DFT results

1. YIrSbO [P4/nmm]: r2SCAN EFG V_zz (O) 0.07 ×10²¹ V/m², η_Q(O) 0.00
2. Sc₄PdZn₂Ga [R-3m]: r2SCAN C11 164 GPa, C12 62.1 GPa, C13 48.7 GPa, C33 179 GPa, C44 43.9 GPa, C14 -19.2 GPa
3. MgHf₆Rh₅ [Immm]: r2SCAN worst-axis ρ_0λ 29.2 ×10⁻¹⁶ Ω m²
4. cobalticyanic acid [P-31m]: r2SCAN enthalpy of formation 0.3 eV/atom
5. Ti₄IrAg [P4/mmm]: r2SCAN EFG V_zz (Ag) -6.42 ×10²¹ V/m², η_Q(Ag) 0.00
6. Na₂SrPuO₄ [P2/m]: r2SCAN conduction-band density-of-states effective mass 4.8 mₑ, effective density of states in the conduction band at 300 K 2.6e+20 cm⁻³, ΔE to next CB (same spin) 0.03 eV, effective mass of a hole (m*_h) 26 mₑ, hole density-of-states effective mass 15 mₑ, effective density of states at the valence band edge at 300 K 1.4e+21 cm⁻³
7. zinc chromate(VI) [Cmcm], hole-type charge carriers: HSE06 + spin-orbit coupling Seebeck coefficient (1e+18 cm⁻³ doping, 300 K) 539 μV K⁻¹, Seebeck coefficient (1e+19 cm⁻³ doping, 300 K) 342 μV K⁻¹, Seebeck coefficient (1e+20 cm⁻³ doping, 300 K) 160 μV K⁻¹, Seebeck coefficient (1e+21 cm⁻³ doping, 300 K) 65 μV K⁻¹
8. GdSnO [P4/nmm]: PBEsol second-order elastic constant C13 49.74 GPa, second-order elastic constant C33 110.5 GPa, second-order elastic constant C44 24.74 GPa, highest spin moment of any atom 6.830 μ_B, Poisson's ratio from the Hill-averaged bulk and shear moduli 0.313, polycrystalline longitudinal elastic wave velocity v_l 3.817 km/s